C40 Sn2Hf by DFT (r2SCAN) => E above hull 0.0 meV per atom, cohesive energy (E_coh) 4.56 eV per atom, Fermi-level density of states 0.38 per eV per atom, Sommerfeld parameter γ from the bare DOS at EF 2.70 mJ/(mol K²), ρ_calc 10.34 g/cm3, formation enthalpy with spin-orbit coupling -0.262 eV per atom
Tl3Nd5 in #140 by DFT (r2SCAN) => E above hull 0.0 meV per atom, Fermi-level density of states 0.65 per eV per atom, Sommerfeld parameter γ from the bare DOS at EF 12.16 mJ/(mol K²), ρ_calc 8.89 g/cm3, M_tot (excl. 4f) 0.51 μB per formula unit, formation enthalpy with spin-orbit coupling -0.492 eV per atom
ScFeNiGe2 in I-4m2 by DFT (r2SCAN) => E above hull 93 meV per atom, cohesive energy (E_coh) 4.67 eV per atom, Fermi-level density of states 0.48 per eV per atom, Sommerfeld parameter γ from the bare DOS at EF 5.65 mJ/(mol K²), ρ_calc 6.62 g/cm3
Ca2NiIr3As4 in P-4m2 by DFT (r2SCAN) => E above hull 93 meV per atom, cohesive energy (E_coh) 4.80 eV per atom, Fermi-level density of states 0.43 per eV per atom, Sommerfeld parameter γ from the bare DOS at EF 10.1 mJ/(mol K²), ρ_calc 9.44 g/cm3, formation enthalpy with spin-orbit coupling -0.631 eV per atom